Computed values

Conduction-band electrons in Ca$_{4}$Bi$_{2}$O$_{9}$ (P$\bar{3}$c1, no. 165) was studied in HSE06 with spin–orbit coupling, where its Seebeck coefficient S at T = 900 K and doping concentration 1e+18 cm⁻³ equals -554 uV/K, its Seebeck coefficient S at T = 900 K and doping concentration 1e+19 cm⁻³ equals -356 uV/K, its Seebeck coefficient S at T = 900 K and doping concentration 1e+20 cm⁻³ equals -170 uV/K and its Seebeck coefficient S at T = 900 K and doping concentration 1e+21 cm⁻³ equals -35 uV/K.

Within HSE06 with spin–orbit coupling, holes in the valence band of NaCa$_{4}$(BO$_{3}$)$_{3}$ (Ama2, no. 40) (remark: The holes are so heavy that they may hop rather than move in bands, which the calculation assumes) is found to have a Seebeck coefficient S at T = 900 K and doping concentration 1e+18 cm⁻³ of 782 uV/K, a Seebeck coefficient S at T = 900 K and doping concentration 1e+19 cm⁻³ of 584 uV/K, a Seebeck coefficient S at T = 900 K and doping concentration 1e+20 cm⁻³ of 385 uV/K and a Seebeck coefficient S at T = 900 K and doping concentration 1e+21 cm⁻³ of 180 uV/K.

Conduction-band electrons in Bi$_{4}$O$_{7}$ (P$\bar{1}$, no. 2) was studied in HSE06 with spin–orbit coupling, where its Seebeck coefficient S at T = 900 K and doping concentration 1e+18 cm⁻³ equals -659 uV/K, its Seebeck coefficient S at T = 900 K and doping concentration 1e+19 cm⁻³ equals -461 uV/K, its Seebeck coefficient S at T = 900 K and doping concentration 1e+20 cm⁻³ equals -265 uV/K and its Seebeck coefficient S at T = 900 K and doping concentration 1e+21 cm⁻³ equals -86 uV/K.

Holes in the valence band of CaF$_{2}$ (Fm$\bar{3}$m, no. 225) was studied in r2SCAN with spin–orbit coupling, where its Seebeck coefficient S at T = 900 K and doping concentration 1e+18 cm⁻³ equals 920 uV/K, its Seebeck coefficient S at T = 900 K and doping concentration 1e+19 cm⁻³ equals 722 uV/K, its Seebeck coefficient S at T = 900 K and doping concentration 1e+20 cm⁻³ equals 524 uV/K and its Seebeck coefficient S at T = 900 K and doping concentration 1e+21 cm⁻³ equals 330 uV/K.

Within r2SCAN with spin–orbit coupling, holes in the valence band of Na$_{2}$CrO$_{4}$ (Cmcm, no. 63) is found to have a Seebeck coefficient S at T = 900 K and doping concentration 1e+18 cm⁻³ of 839 uV/K, a Seebeck coefficient S at T = 900 K and doping concentration 1e+19 cm⁻³ of 640 uV/K, a Seebeck coefficient S at T = 900 K and doping concentration 1e+20 cm⁻³ of 442 uV/K and a Seebeck coefficient S at T = 900 K and doping concentration 1e+21 cm⁻³ of 248 uV/K.

Holes in the valence band of CaBi$_{2}$Se$_{4}$ (R$\bar{3}$m, no. 166) was studied in HSE06 with spin–orbit coupling, where its Seebeck coefficient S at T = 900 K and doping concentration 1e+19 cm⁻³ equals 342 uV/K and its Seebeck coefficient S at T = 900 K and doping concentration 1e+20 cm⁻³ equals 180 uV/K.

Within HSE06 with spin–orbit coupling, holes in the valence band of double perovskite Sr$_{2}$YTaO$_{6}$ (remark: The holes are so heavy that they may hop rather than move in bands, which the calculation assumes) is found to have a Seebeck coefficient S at T = 900 K and doping concentration 1e+18 cm⁻³ of 911 uV/K, a Seebeck coefficient S at T = 900 K and doping concentration 1e+19 cm⁻³ of 713 uV/K, a Seebeck coefficient S at T = 900 K and doping concentration 1e+20 cm⁻³ of 514 uV/K and a Seebeck coefficient S at T = 900 K and doping concentration 1e+21 cm⁻³ of 317 uV/K.

Conduction-band electrons in NiHf$_{2}$S$_{4}$ (Cm, no. 8) was studied in HSE06 with spin–orbit coupling, where its Seebeck coefficient S at T = 900 K and doping concentration 1e+18 cm⁻³ equals -352 uV/K, its Seebeck coefficient S at T = 900 K and doping concentration 1e+19 cm⁻³ equals -514 uV/K, its Seebeck coefficient S at T = 900 K and doping concentration 1e+20 cm⁻³ equals -327 uV/K and its Seebeck coefficient S at T = 900 K and doping concentration 1e+21 cm⁻³ equals -145 uV/K.